Computed values

With r²SCAN, we obtain for orthorhombic intermetallic ZrTiTa2Mo6 (No. 38) ((001) biaxial strain, ε∥ = -1.5%, ε⊥ = 0) a mean NN distance of 2.707 Å, a shortest Mo nearest-neighbour distance of 2.643 Å and a longest center-to-vertex distance in the Mo coordination polyhedron of 3.250 Å. Calculations on tetragonal intermetallic Nb2Ni (No. 140) with r²SCAN yield a plasma energy ħω_p of 3.9 eV, a r.m.s. band velocity at the Fermi level of 0.28 ×10⁶ m/s, an electronic density of states N(EF) for both spin directions of 1.17 per eV per atom, an electron–phonon coupling constant λ of 0.76, an electron-phonon coupling parameter for transport of 0.76 and a phonon energy at which the cumulative transport electron-phonon coupling reaches half its total of 18 meV. With r²SCAN, we obtain for rhombohedral MgAl2SiO6 (No. 148) an incompressibility of 226 GPa. Calculations on rhombohedral sodium bismuthate (No. 161) with r²SCAN yield a formation energy from the elements of -1.2 eV atom⁻¹.